| Compound | Symmetry | System | Method | Remark | Result |
|---|---|---|---|---|---|
| La2FeAlO6 | R-3, No. 148 | absolute temperature 300 K | r2SCAN+U | - | κ_L along a 3.3 W m-1 K-1; lattice thermal conductivity along the b axis 3.3 W m-1 K-1; phonon thermal conductivity parallel to c 4.0 W m-1 K-1 |
| WB4 | P6_3/mmc, No. 194 | - | Eliashberg theory (on r2SCAN's linear response, with PBEsol's spin-orbit correction) | - | electronic heat capacity coefficient calculated with r2SCAN, after any correction for spin-orbit interaction 1.35 mJ/(mol K²); anisotropic Eliashberg Tc with the r2SCAN functional (incl. SOC correction, if any) 0.0 K; EPC constant λ 0.20; superconducting critical temperature T_c from the isotropic Eliashberg equations 0.0 K; product λ⟨ω²⟩ of EPC constant and mean square phonon frequency in r2SCAN, with any SOC correction 877 meV²; logarithmic average phonon frequency ω_log in r2SCAN, including any spin-orbit correction 46.4 meV |
| Tm5NiPb3 | P63/mcm | - | DFT (r2SCAN) | - | principal component of the electric field gradient at the nickel site -2.31 ×10²¹ V/m²; η of the EFG at Ni 0.00; magnitude of the Ni quadrupole coupling constant 9.07 MHz; highest pure quadrupole resonance frequency of nickel 4.53 MHz; principal component of the electric field gradient at the lead site 28.9 ×10²¹ V/m²; η of the EFG at Pb 0.31 |
| CuSc5Te8 | F-43m, No. 216 | - | r2SCAN and r2SCAN+rVV10 | - | max. polar LO freq. 262 cm⁻¹ |
| CdCN2 | R-3m | (10-10) surface, 5.1 Å film | DFT (r2SCAN) | - | surface energy γ 1.06 J/m² |
| ordered Hf0.5Zr0.5VAs | I4mm, No. 107 | - | DFT (r2SCAN) | - | Fermi-level DOS projected onto Hf 5d orbitals (per eV per Hf atom) 0.59; Fermi-level DOS projected onto Zr 4d orbitals (per eV per Zr atom) 0.65; Fermi-level DOS projected onto V 3d orbitals (per eV per V atom) 0.70; Fermi-level DOS projected onto As 4s orbitals (per eV per As atom) 0.009; Fermi-level DOS projected onto As 4p orbitals (per eV per As atom) 0.089 |
| a-Zn0.55In0.16Sn0.15Si0.14O1.37 | - | - | DFT (r2SCAN) | a learned potential made the glass | DC dielectric constant 12.621 |
| Y5Mg4Ru | P4/mmm | - | DFT (r2SCAN) | - | ω_p 3.13 eV; root-mean-square Fermi velocity 3.53 ×10⁵ m/s; ρλ 19.5 ×10⁻¹⁶ Ω m²; smallest principal plasma frequency 3.11 eV; max. plasma freq. 3.15 eV; product of bulk resistivity and mean free path (ρ_0λ) along the optimal axis 19.4 ×10⁻¹⁶ Ω m² |
| MgGa2GeN4 | I-42m, No. 121 | - | Meep, on r2SCAN with the gap of HSE06 | - | metalens zone efficiency at 532 nm 41.9 % |
| ScInTe2 | P-3m1, No. 164 | 1:1 superlattice | WC | - | calculated bandgap energy 0.00 eV |
| Y2PdZn5 | Cmcm | - | DFT (r2SCAN) | - | electronic density of states at the Fermi level N(E_F) 0.43 per eV per atom |
| HfFeGe | P4/nmm | - | optB88-vdW | doubtful: the average over energy may be far from the value at the Fermi level itself, and can even change the other way | DOS within ~0.4 eV of E_F 0.676 states/eV per atom |
| Ba2Ca3Ag4 | P2_1/c, No. 14 | - | DFT (r2SCAN) | - | closest Ag–Ag contact distance 2.90 Å; nearest-neighbour Ca–Ag distance 3.17 Å; nearest-neighbour Ba–Ag distance 3.49 Å |
| SnZrO3 | P4mm, No. 99 | - | rSCAN | - | formation energy from the elements -2.66 eV atom⁻¹ |
| Fm-3m PbS(110) on P2/c ScNbO4(110) | - | - | r2SCAN+rVV10 | - | W_sep 0.56 J/m²; shortest nearest-neighbor distance across the interface 2.37 Å; interfacial dipole shift 0.01 eV |
| V5Mn6Al | Immm | - | DFT (r2SCAN) | - | crystal density 6.35 g cm⁻³ |
| film of Ni (100) on monoclinic BiVO4 (010) | - | - | r2SCAN+rVV10 with HSE06 band edges | this method failed a lab check: a barrier's change between two metals on one substrate | electron Schottky barrier 0.606 eV; hole Schottky barrier 2.53 eV |
| Li4BiInO6 | C2, No. 5 | - | DFT (r2SCAN) | - | volume 10.5 A^3/atom |
| BiCuGe2S6 | C2/c, No. 15 | - | DFT (r2SCAN) | - | ΔE(VB1–VB2) 0.24 eV |
| C4H8Br2CdN8 | P21/c | - | r2SCAN and r2SCAN+rVV10 | - | static dielectric constant ε_0 5.7 |
| LiBeN | P2_1/c, No. 14 | conduction electrons | r2SCAN + spin-orbit coupling | - | (PF/τ)_max (900 K, abs(S) ≥ 100 μV/K) 18 ×10¹⁰ W/(m K² s) |
| Ba2CrS3 | Pnma, No. 62 | - | r2SCAN+rVV10 | - | phonon contribution to the Helmholtz free energy (T = 50 K) 28 meV per atom; phonon contribution to the Helmholtz free energy (T = 100 K) 24 meV per atom; phonon contribution to the Helmholtz free energy (T = 200 K) 2 meV per atom; phonon contribution to the Helmholtz free energy (T = 298 K) -30 meV per atom; phonon contribution to the Helmholtz free energy (T = 600 K) -172 meV per atom; phonon contribution to the Helmholtz free energy (T = 1000 K) -420 meV per atom |
| Hf2IrHg | P4/nmm, No. 129 | - | DFT (r2SCAN) | - | modulus of rigidity (G) 44 GPa; tensile modulus 119 GPa |
| PrCrGe3 | P63/mmc | - | DFT (r2SCAN) | - | L* value 79; a* coordinate in CIELAB color space -2; b* coordinate in CIELAB colour space 1; C* value in CIELAB color space 2 |
| Ca2InRhO6 | P2_1/c, No. 14 | (001) surface plane, O-terminated, with Ca2O beneath, from the bulk band edges | DFT (r2SCAN) | - | surface ionization potential 4.07 eV |
| Fe5GaAl2 | P4_2/mmc, No. 131 | - | PBEsol+DMFT | - | long-time d-shell moment in the paramagnet (maximum over sites) 2.178 μ_B; max. d-shell μ_inst 2.513 μ_B |
| Y3Au4Al7 | C2/m, No. 12 | - | DFT (r2SCAN) | - | ε_2 at 3 eV excluding the intraband (Drude) term 13; ε_2 at 5 eV excluding the intraband (Drude) term 8.2 |
| MgYInCu | F-43m | - | DFT (LDA) | - | DOS within ~0.2 eV of E_F 0.344 states/eV per atom; average Fermi velocity 7.463 10⁵ m/s |
| C16H32CuN14O6 | P-1, No. 2 | - | r2SCAN+rVV10 | - | ΔE_hull 162 meV per atom; cohesive energy 4.44 eV atom⁻¹; crystal density 1.60 g cm⁻³ |
| CuAuSn | I4/mmm, No. 139 | uniaxial [110] strain of +4.5%, laterally clamped | DFT (r2SCAN) | without LO-TO splitting | top zone-centre optical mode 162 cm⁻¹ |
| BeSi2CN2 | I-4m2, No. 119 | - | hybrid DFT (HSE06) | - | volume 8.9 A^3/atom |
| NbCr2Pt8 | Immm, No. 71 | - | DFT (r2SCAN) | - | principal component of the electric field gradient at the niobium site 1.65 ×10²¹ V/m²; η of the EFG at Nb 0.02; magnitude of the Nb quadrupole coupling constant 12.7 MHz; highest pure quadrupole resonance frequency of niobium 2.12 MHz; principal component of the electric field gradient at the chromium site -0.90 ×10²¹ V/m² |